Calculated properties

dithiobiurea in C2/c was studied in r²SCAN+rVV10, where its m*h,b equals 3.4 mₑ, its hole mass mh at 4 degrees from [101] equals 5.3 mₑ and its hole mass mh at 20 degrees from [101̄] equals 12 mₑ.
Within r²SCAN+rVV10, C₁₆H₂₈Cl₆MnN₄ in P1̄ is found to have a hole effective mass at 15 degrees from the crystallographic a direction of 17 mₑ and a hole effective mass at 19° from the normal to the ac plane of 50 mₑ.
C₁₂H₉N₃O₂S in P1̄ was studied in r²SCAN+rVV10, where its hole effective mass at 18 degrees from the crystallographic a direction equals 1.7 mₑ, its hole mass mh at 5° off the b-axis equals 2.9 mₑ and its hole mass 6° off the ab-plane normal equals 20 mₑ.
Within r²SCAN+U, Ba2CeFe2O6 in R-3m is found to have a hole effective mass in the ab plane of 7.3 mₑ and a mh* along c of 2.2 mₑ.
CuInF6 in R-3 was studied in r2SCAN, where its hole effective mass in the ab plane equals 19 mₑ.
Within r²SCAN+U+rVV10, Rb₃Ti₂Cl₉ in Cmc2₁ is found to have a m*h,b of 5.0 mₑ, a mh* along a of 18 mₑ and a mh* along c of 34 mₑ.
Mg₂SeS in P3m1 was studied in r2SCAN, where its hole effective mass in the ab plane equals 1.3 mₑ and its mh* along c equals 8.7 mₑ.
KInSi₂O₆ in C2/c was studied in r2SCAN, where its mh* along c equals 2.5 mₑ, its m*h,b equals 8.7 mₑ and its effective mass of holes normal to the (100) plane equals 28 mₑ.